DFT results

Within r2SCAN, tetragonal Ca2MgNi4Sn3 in P-4m2, #115 is found to have a conventional cell volume of 195.0 Å³, a number of atoms in the cell of 10 and a volume per atom of 19.50 Å³. Within vdW-DF-cx, orthorhombic PdPtSe2 in Pmmm, #47 is found to have a conventional cell volume (4 atoms) of 86.16 Å³. hexagonal Y2In in P6_3/mmc, #194 was studied in r2SCAN, where its conventional cell volume (6 atoms) equals 170.4 Å³. monoclinic In5PAs2Sb2 in Cm, #8 was studied in PET-OMat-S (machine-learned potential), where its conventional cell volume equals 631.1 Å³ and its number of formula units Z equals 2.